Computed values

With optB88-vdW, we obtain for Cu_Co (q = 0) (11-fold site) in trigonal Co2PtCu4Al3 (P3m1) (30-atom supercell, referenced to the pure elements) (remark: doubtful: it includes the strain energy of another functional's geometry) a formation energy of -0.5 eV.